| Compound | Space group | Case | Theory | Net moment [μB/atom] |
|---|---|---|---|---|
| IrPrPt | Imma, orthorhombic | -1% [100] uniaxial strain | vdW-DF-cx+U+SOC | 0.67 |